compound	space group	theory	result
Al₈ZnPt₄Ni₆Ti	P-6m2, no. 187	r2SCAN meta-GGA	density 9.09 g/cc; energy relative to competing phases 93 meV per atom; cohesion energy 4.99 eV per atom; DOS(EF) 0.54 per eV per atom
Al₂Ga₃Ni₈Mn₂Si	R3m, no. 160	r2SCAN meta-GGA	density 7.70 g/cc; energy relative to competing phases 87 meV per atom; cohesion energy 4.42 eV per atom; DOS(EF) 0.46 per eV per atom
AlHf2O3	Pmma	r2SCAN meta-GGA	density 8.00 g/cc; energy relative to competing phases 77 meV per atom; cohesion energy 7.04 eV per atom; DOS(EF) 0.09 per eV per atom
Al₂BeSiO₆	I4₁/amd, no. 141	r2SCAN meta-GGA	density 3.66 g/cc; energy relative to competing phases 25 meV per atom; cohesion energy 6.41 eV per atom
Mn7O8(PO4)	I41/acd	r2SCAN+U	density 4.71 g/cc; energy relative to competing phases -13 meV per atom; DOS(EF) 0.25 per eV per atom
PtRhBa₂	R3m, no. 160	r2SCAN+rVV10	density 6.55 g/cc
Fe₄BaO₇	P6₃/m, no. 176	r2SCAN+U	density 4.91 g/cc
Ti2CBi2	P-3m1	r2SCAN+rVV10	density 8.84 g/cc; energy relative to competing phases -11 meV per atom; cohesion energy 5.09 eV per atom; DOS(EF) 0.47 per eV per atom